DFT results

According to r2SCAN+rVV10 shifted to the HSE06 gap, monoclinic Na₃Ac₂UTe₆ [C2/m, no. 12] has a refractive index (589 nm, 39° from c) of 2.51, a refractive index at 589 nm in a direction 55° from the b axis of 2.69 and a refractive index at 589 nm in a direction 35° from the b axis of 2.74.